Computed values

formula, space group, method, result
As3Ga4P, "Cm, monoclinic", LAK, unit cell volume 370.7 Å³; number of formula units Z 2; volume per atom 23.17 Å³
AlCo3Fe2, "C2/m, monoclinic", DFT (PBEsol), unit cell volume 133.1 Å³; number of formula units Z 2
CoMn2Zn, "P4mm, tetragonal", MACE-MPA-0 (machine-learned potential), unit cell volume 48.29 Å³; number of atoms in the cell 4
L10 FeNi, "P4/mmm, tetragonal", DFT (PBEsol), unit cell volume 21.52 Å³; number of formula units Z 1
NaLi2Mg6Ga3Te12, I-42m, r2SCAN+rVV10, unit cell volume (Z = 2) 1550 Å³
Cu4InSbSn2, "Pmm2, orthorhombic", hybrid DFT (HSE06), unit cell volume (Z = 1) 149.1 Å³
Cu2CdSnSe4 (copper cadmium tin selenide), "Fmm2, orthorhombic", PET-OMAD-S (machine-learned potential), unit cell volume (Z = 4) 767.5 Å³; volume per atom 23.98 Å³
Mo2Pt3, "Immm, orthorhombic", DFT (r2SCAN), unit cell volume 151.7 Å³; number of formula units Z 2
C4SiSn3, "P-43m, cubic", DFT (PBEsol), unit cell volume (8 atoms) 114.6 Å³; volume per atom 14.33 Å³
LiH2PO4 (monolithium phosphate), "P1, triclinic", r2SCAN+D4, unit cell volume (Z = 1) 76.16 Å³
AgCa2Ga, "P4/mmm, tetragonal", r2SCAN+SOC, unit cell volume (4 atoms) 98.38 Å³; volume per atom 24.59 Å³
Al2C2MoNb3, "P3m1, trigonal", hybrid DFT (HSE06), unit cell volume 112.3 Å³; number of atoms in the cell 8
BiC2Hf4In, "P-6m2, hexagonal", DFT (r2SCAN), unit cell volume (Z = 1) 142.3 Å³
Ga2O2ClBr, Pmm2, HSE06+D3, unit cell volume 103.3 Å³; number of formula units Z 1; volume per atom 17.22 Å³
GaInSb2, "Cm, monoclinic", PBEsol+D3(BJ), unit cell volume 486.9 Å³; number of formula units Z 4; volume per atom 30.43 Å³
FeLu6Sb2, "P-62m, hexagonal", DFT (r2SCAN), unit cell volume (Z = 1) 225.5 Å³
B2 RuTi, -, DFT (r2SCAN), unit cell volume (Z = 1) 28.82 Å³
ThBrCl3, Cmcm, r2SCAN+rVV10, unit cell volume (20 atoms) 657.6 Å³
Pt4SnZr, "F-43m, cubic", DFT (r2SCAN), unit cell volume 422.4 Å³; number of formula units Z 4
CMo2Nb2O3, "P3m1, trigonal", rev-vdW-DF2, unit cell volume 88.58 Å³; number of formula units Z 1
Cu5MnO4, P-1, r2SCAN+U, unit cell volume 488.0 Å³; number of atoms in the cell 40
ErNi15O56ThY15, "R-3m, rhombohedral", r2SCAN+U, unit cell volume (hexagonal axes) 2904 Å³; number of atoms in the cell 264
As4CaMg5, "P-3m1, trigonal", DFT (r2SCAN), unit cell volume (10 atoms) 222.3 Å³
Cs4FeS5, "P-1, triclinic", r2SCAN+rVV10, unit cell volume (20 atoms) 665.8 Å³
CdS3Sn2, "I4/mmm, tetragonal", HISS, unit cell volume 286.0 Å³; number of formula units Z 2; volume per atom 23.83 Å³
spinel disilver tungstate, -, r2SCAN+D4, unit cell volume (56 atoms) 805.8 Å³
AlClSe, "Pmmn, orthorhombic", PET-MAD-S 1.6+D3(BJ) (machine-learned potential), unit cell volume 128.6 Å³; number of atoms in the cell 6
Li2PrZnSb2, P3m1, r2SCAN+rVV10, unit cell volume 132.2 Å³; number of atoms in the cell 6
Er2Rh3Zn, "P-3m1, trigonal", DFT (r2SCAN), unit cell volume (12 atoms) 205.4 Å³
rutile magnesium difluoride, -, SevenNet-0 (machine-learned potential), unit cell volume (Z = 2) 67.73 Å³
BiPtSc, "F-43m, cubic", DFT (r2SCAN), unit cell volume 273.0 Å³; number of atoms in the cell 12
Ge4Li4Pr3, "Immm, orthorhombic", DFT (r2SCAN), unit cell volume 455.2 Å³; number of atoms in the cell 22